Computed values

compound & space group & method & result \\
\hline
tetragonal TiV2AuN & P4/mmm, no. 123 & r2SCAN & unit cell volume (Z = 1) 65.80 Å³ \\
Sc$_4$RhIn$_3$ & P4/mmm & r2SCAN & cell volume (Z = 1) 167.4 Å³ \\
Y2Ag4In3 & P-3m1 & PET-OMat-S (machine-learned potential) & unit cell volume (Z = 1) 198.9 Å³; volume per atom 22.10 Å³ \\
VWO$_5$ & C2/c & PBEsol & unit cell volume (28 atoms) 405.2 Å³; volume per atom 14.47 Å³ \\
Al$_2$O$_3$ & Pna2$_1$ & HSE06 & conventional cell volume (Z = 8) 358.0 Å³ \\
CsBaAs$_2$P$_5$ & P2$_1$/m & r2SCAN+rVV10 & unit-cell volume (18 atoms) 564.5 Å³ \\
S & P3221 & HSE06+D3(BJ) & conventional cell volume (3 atoms) 72.49 Å³ \\
ScInGa$_2$O$_6$ & P-3m1 & PBEsol & unit cell volume 112.8 Å³; number of atoms in the cell 10; volume per atom 11.28 Å³ \\
Mg$_2$Ti$_2$Au$_2$AgZn & P-4m2 & r2SCAN & volume of the unit cell (Z = 1) 134.4 Å³; volume per atom 16.79 Å³ \\
Ba$_3$Sr$_3$Se$_2$Te$_4$ & C2 & PET-OMat-S (machine-learned potential) & conventional cell volume (Z = 2) 938.0 Å³ \\
V$_7$B$_6$S$_6$ & R-3 & PBE & conventional cell volume (hexagonal axes) 675.4 Å³; number of atoms in the cell 57 \\
Rh2Sn3Pb & Fmm2 & PBEsol & unit cell volume 478.2 Å³; number of formula units Z 4 \\
Na2MgBr2Cl2 & I4/mmm & LDA & conventional cell volume (14 atoms) 338.3 Å³; volume per atom 24.17 Å³ \\
BiCuTe$_2$ & Pnma & r2SCAN+D4 & unit cell volume (Z = 4) 477.8 Å³ \\
BaSeO3 & R3c & r2SCAN & volume of the unit cell (hexagonal axes, Z = 6) 490.8 Å³ \\
delafossite CuInO$_2$ & R-3m & HSE06 & unit cell volume (hexagonal axes, Z = 3) 164.6 Å³ \\